Simulation summary

Compound & Symmetry & Theory & Remark & Thermopower S (undoped, a direction, 300 K) [μV K⁻¹] & Thermopower S (undoped, a direction, 600 K) [μV K⁻¹] & Thermopower S (undoped, a direction, 900 K) [μV K⁻¹] & Intrinsic Seebeck coefficient along the c axis at 300 K [μV K⁻¹] & Intrinsic Seebeck coefficient along the c axis at 600 K [μV K⁻¹] & Intrinsic Seebeck coefficient along the c axis at 900 K [μV K⁻¹] \\
\hline
IrGa3 & P42/mnm, #136 & r2SCAN+SOC & The undoped crystal's own electrons and holes change the coefficient by 10 μV/K or more up to 10²⁰ per cm³ at 300 K, up to 10²⁰ at 600 K and up to 10²¹ at 900 K, and the second set's often at heavier doping and lower temperature too. Those values, of which some even have their sign reversed, hang on the gap, and on giving electrons and holes the same relaxation time. HSE06 gives these bands no gap & -79 & -89 & -128 & 140 & 100 & 44 \\